Computed values

With r²SCAN, quasi-harmonic to first order, at constant pressure, with the electrons' part, if any, we obtain for Ni$_3$Sb [#139] a r2SCAN-calculated heat capacity Cp at 300 K of 98.4 J/(mol K).

With r²SCAN+rVV10, we obtain for tetragonal Br$_{2}$ISbYb$_{3}$ [P4/mmm, tetragonal] an energy above the hull (EAH) of 27 meV atom⁻¹, an atomisation energy per atom of 3.71 eV atom⁻¹, a total density of states (TDOS) at E$_F$ of 0.10 per eV per atom, a bare electronic specific heat coefficient γ of 1.75 mJ/(mol K²), a ρ of 6.88 g/cm^3 and a formation energy with SOC of -1.678 eV atom⁻¹.

Calculations on RhIrTaO$_6$ [#102] with r²SCAN yield an energy above the hull (EAH) of 45 meV atom⁻¹, an atomisation energy per atom of 5.91 eV atom⁻¹, a total density of states (TDOS) at E$_F$ of 0.04 per eV per atom, a bare electronic specific heat coefficient γ of 0.81 mJ/(mol K²), a ρ of 9.56 g/cm^3 and a formation energy with SOC of -1.747 eV atom⁻¹.

With PET-OMAD-S (machine-learned potential), we obtain for PbAg$_2$Se$_2$ [#164] an entropy (298.15 K) of 253.85 J/(mol K).

With r²SCAN, we obtain for filled skutterudite YbFe$_4$P$_{12}$ an energy above the hull (EAH) of 3 meV atom⁻¹, an atomisation energy per atom of 4.12 eV atom⁻¹, a total density of states (TDOS) at E$_F$ of 0.32 per eV per atom, a bare electronic specific heat coefficient γ of 12.9 mJ/(mol K²), a ρ of 5.46 g/cm^3 and a formation energy with SOC of -0.515 eV atom⁻¹. Experimentally, it has a Sommerfeld coefficient of 299 mJ/(mol K²) (approximate, from C/T upturn below about 8 K, specific heat).

Calculations on Y$_2$RhSbO$_7$ [#74] with r²SCAN yield a S$_{vib}$(50 K) of 9 J/(mol K), a S$_{vib}$(100 K) of 43 J/(mol K), a S$_{vib}$(200 K) of 125 J/(mol K), a S$_{vib}$(298 K) of 199 J/(mol K), a S$_{vib}$(600 K) of 363 J/(mol K) and a S$_{vib}$(1000 K) of 496 J/(mol K).

Calculations on copper gallium telluride (CuGaTe2) [#160] with r²SCAN+rVV10 yield a S$_{vib}$(50 K) of 28.0 J/(mol K), a S$_{vib}$(100 K) of 68.4 J/(mol K), a S$_{vib}$(200 K) of 126.8 J/(mol K), a S$_{vib}$(298 K) of 164.4 J/(mol K), a S$_{vib}$(600 K) of 232.8 J/(mol K) and a S$_{vib}$(1000 K) of 283.2 J/(mol K).

Calculations on VNiPd$_6$ [#123] with PBEsol+DMFT yield a γ$_{el}$ of 28.544 mJ/(mol K²).

With r²SCAN, we obtain for ZrZn$_7$ [#123] an energy above the hull (EAH) of 88 meV atom⁻¹, an atomisation energy per atom of 2.13 eV atom⁻¹, a total density of states (TDOS) at E$_F$ of 0.28 per eV per atom, a bare electronic specific heat coefficient γ of 5.28 mJ/(mol K²) and a ρ of 7.50 g/cm^3.

With r²SCAN, we obtain for Ga-doped AuSn$_2$ (Ga on 2/16 Sn sites) a relative volume of formation of 2.13 %, a formation energy (E$_{form}$) of -0.1606 eV/atom and an E$_{hull}$ (compound itself excluded from the hull) of 0.0174 eV/atom.

Calculations on Ru$_3$Au$_5$ [#59] with PET-MAD, harmonic, at constant volume, on a structure that the potential relaxed and DFT didn't yield a MLIP harmonic C$_V$(298 K) of 192.8 J/(mol K).

With r²SCAN, we obtain for Na$_4$MgGe$_2$Se$_6$ [#5] a S$_{vib}$(50 K) of 64 J/(mol K), a S$_{vib}$(100 K) of 185 J/(mol K), a S$_{vib}$(200 K) of 368 J/(mol K), a S$_{vib}$(298 K) of 488 J/(mol K), a S$_{vib}$(600 K) of 708 J/(mol K) and a S$_{vib}$(1000 K) of 872 J/(mol K).